Computed values

- wurtzite GaN (P63mc): PBE unit cell volume 47.06 Å³, number of atoms in the cell 4
- CuZn₂Al intermetallic (R-3m): r²SCAN cell volume V (hexagonal axes) 166.4 Å³, number of formula units Z 3